Task: estimate the PET-OMat-S+D3(BJ) (machine-learned potential) result for SrCa2Bi2 (P-3m1).
Answer: unit cell volume 184.3 Å³ and number of atoms in the cell 5

Task: estimate the MACE-MPA-0+D3(BJ) (machine-learned potential) result for tetragonal SnInAgTe4 (I-4).
Answer: unit cell volume (Z = 2) 467.9 Å³

Q: What does r2SCAN+rVV10 give for Au2GeS3 (Cmc21)?
A: The unit cell volume is 553.0 Å³, the number of formula units Z is 4 and the volume per atom is 23.04 Å³.

Q: What does DFT-r2SCAN give for trigonal Cd2SrSb2 (P-3m1)?
A: The unit cell volume is 153.9 Å³ and the number of formula units Z is 1.

Q: What does DFT-r2SCAN give for L21 MnFe2Si?
A: The unit cell volume is 172.8 Å³ and the number of atoms in the cell is 16.

Q: What does DFT-PBEsol give for tetragonal Bi2Ba3O7 (I4/mmm)?
A: The unit cell volume is 418.4 Å³ and the number of formula units Z is 2.

Task: estimate the OFR2 result for AlB2-type Ga2Ba (P6/mmm).
Answer: unit cell volume (3 atoms) 83.02 Å³

Task: estimate the PET-MAD-S 1.6 (machine-learned potential) result for Y2ScInN4 (P4mm).
Answer: unit cell volume 107.4 Å³, number of formula units Z 1 and volume per atom 13.43 Å³

Q: What does HSE12 give for trigonal Nb6CN5 (P-31m)?
A: The unit cell volume (Z = 1) is 125.7 Å³.

Q: What does DFT-HSE06 give for Rh2PtSn (P4/mmm)?
A: The unit cell volume (Z = 1) is 61.10 Å³.

Q: What does DFT-r2SCAN give for tetragonal W4La2Si3GeC2 (I4mm)?
A: The unit cell volume is 396.5 Å³ and the number of formula units Z is 2.

Task: estimate the DFT-r2SCAN result for tetragonal InGd2Ge2 (P4/mbm).
Answer: unit cell volume (10 atoms) 233.2 Å³

Task: estimate the r2SCAN+rVV10 result for Sr3MnO (Pm-3m).
Answer: unit cell volume 141.7 Å³, number of formula units Z 1 and volume per atom 28.34 Å³

Q: What does r2SCAN+rVV10 give for Cu4CrSe5 (P3m1)?
A: The unit cell volume (Z = 1) is 194.6 Å³ and the volume per atom is 19.46 Å³.

Task: estimate the DFT-PBEsol result for tetragonal CoRuSi4 (P4/mmm).
Answer: unit cell volume (6 atoms) 81.34 Å³

Q: What does DFT-PBEsol give for cubic TiO2 (Fd-3m)?
A: The unit cell volume (24 atoms) is 580.9 Å³.